Calculations on tetragonal As2 Br1 I1 Zn4 in I-4 (under biaxial strain of -0.8% in the (100) plane) with r²SCAN yield a static dielectric constant of 15.
With r2SCAN+U+rVV10, we obtain for trigonal Br4 Cl3 Se1 Ti3 in P3 an electron effective mass in the ab plane of 8.7 m₀ and an electron mass parallel to the c-axis of 49 m₀.